crystal	space group	theory	result
Ga5PtRh4	P4/mmm, no. 123	r²SCAN	energy above the ground-state hull 50 meV atom⁻¹; cohesive energy (E_coh) 4.84 eV per atom; total density of states (TDOS) at EF 0.34 per eV per atom; band value of the electronic specific heat coefficient 8.1 mJ/(mol K²); ρ_calc 11.48 g/cm3; spin-orbit-corrected formation energy per atom -0.664 eV per atom
CdHg3Te4	Pmn21, no. 31	r²SCAN+rVV10	energy above the ground-state hull 10 meV atom⁻¹; cohesive energy (E_coh) 1.94 eV per atom; total density of states (TDOS) at EF 0.003 per eV per atom; band value of the electronic specific heat coefficient 0.064 mJ/(mol K²); ρ_calc 7.32 g/cm3; spin-orbit-corrected formation energy per atom -0.251 eV per atom
IrZrB4	Pbam, no. 55	r²SCAN	energy above the ground-state hull 68 meV atom⁻¹; cohesive energy (E_coh) 6.82 eV per atom; total density of states (TDOS) at EF 0.32 per eV per atom; band value of the electronic specific heat coefficient 4.50 mJ/(mol K²); ρ_calc 9.34 g/cm3; spin-orbit-corrected formation energy per atom -0.549 eV per atom
Sc3Ga5	Pnma	r²SCAN	energy above the ground-state hull 0.0 meV atom⁻¹; cohesive energy (E_coh) 3.94 eV per atom; total density of states (TDOS) at EF 0.46 per eV per atom; band value of the electronic specific heat coefficient 8.72 mJ/(mol K²); ρ_calc 5.56 g/cm3
GaPd3Mg6	Cmc21, no. 36	r²SCAN	energy above the ground-state hull 62 meV atom⁻¹; cohesive energy (E_coh) 3.01 eV per atom; total density of states (TDOS) at EF 0.29 per eV per atom; band value of the electronic specific heat coefficient 6.8 mJ/(mol K²); ρ_calc 4.96 g/cm3
In4CoCa	Cmcm, no. 63	r²SCAN	energy above the ground-state hull 68 meV atom⁻¹; cohesive energy (E_coh) 2.97 eV per atom; total density of states (TDOS) at EF 0.44 per eV per atom; band value of the electronic specific heat coefficient 6.24 mJ/(mol K²); ρ_calc 6.77 g/cm3
Sc8As3P3S	R-3m, no. 166	r²SCAN	energy above the ground-state hull 50 meV atom⁻¹; cohesive energy (E_coh) 5.19 eV per atom; total density of states (TDOS) at EF 0.34 per eV per atom; band value of the electronic specific heat coefficient 12.0 mJ/(mol K²); ρ_calc 3.88 g/cm3
Pt2B	Fm-3m, no. 225	r²SCAN	energy above the ground-state hull 55 meV atom⁻¹; cohesive energy (E_coh) 6.08 eV per atom; total density of states (TDOS) at EF 0.24 per eV per atom; band value of the electronic specific heat coefficient 1.71 mJ/(mol K²); ρ_calc 17.17 g/cm3; spin-orbit-corrected formation energy per atom -0.203 eV per atom
AlMg2Si2	P-1, no. 2	r²SCAN	energy above the ground-state hull 121 meV atom⁻¹; cohesive energy (E_coh) 3.27 eV per atom; total density of states (TDOS) at EF 0.26 per eV per atom; band value of the electronic specific heat coefficient 3.05 mJ/(mol K²); ρ_calc 2.40 g/cm3
Zn4YSr2Si4	Immm, no. 71	r²SCAN	energy above the ground-state hull 20 meV atom⁻¹; cohesive energy (E_coh) 3.42 eV per atom; total density of states (TDOS) at EF 0.35 per eV per atom; band value of the electronic specific heat coefficient 9.1 mJ/(mol K²); ρ_calc 4.76 g/cm3
NiMg5Nd	Cmcm, no. 63	r²SCAN	energy above the ground-state hull 7 meV atom⁻¹; total density of states (TDOS) at EF 0.40 per eV per atom; band value of the electronic specific heat coefficient 6.58 mJ/(mol K²); ρ_calc 3.52 g/cm3
RuCr2V	F-43m, no. 216	r²SCAN	energy above the ground-state hull 97 meV atom⁻¹; cohesive energy (E_coh) 4.55 eV per atom; total density of states (TDOS) at EF 0.87 per eV per atom; band value of the electronic specific heat coefficient 8.20 mJ/(mol K²); ρ_calc 8.02 g/cm3
Ce2PO2	P-3m1	r²SCAN	energy above the ground-state hull 0.0 meV atom⁻¹; cohesive energy (E_coh) 6.39 eV per atom; total density of states (TDOS) at EF 1.06 per eV per atom; band value of the electronic specific heat coefficient 12.55 mJ/(mol K²); ρ_calc 6.22 g/cm3
PdMgAs	F-43m, no. 216	r²SCAN	energy above the ground-state hull 44 meV atom⁻¹; cohesive energy (E_coh) 3.49 eV per atom; total density of states (TDOS) at EF 0.46 per eV per atom; band value of the electronic specific heat coefficient 3.21 mJ/(mol K²); ρ_calc 6.21 g/cm3
ZrHf3N	Cm, no. 8	r²SCAN	energy above the ground-state hull 39 meV atom⁻¹; cohesive energy (E_coh) 6.72 eV per atom; total density of states (TDOS) at EF 0.30 per eV per atom; band value of the electronic specific heat coefficient 3.60 mJ/(mol K²); ρ_calc 11.31 g/cm3; spin-orbit-corrected formation energy per atom -0.809 eV per atom
In5ZnS8	F-43m, no. 216	r²SCAN	energy above the ground-state hull 44 meV atom⁻¹; cohesive energy (E_coh) 3.40 eV per atom; total density of states (TDOS) at EF 0.20 per eV per atom; band value of the electronic specific heat coefficient 6.7 mJ/(mol K²); ρ_calc 4.68 g/cm3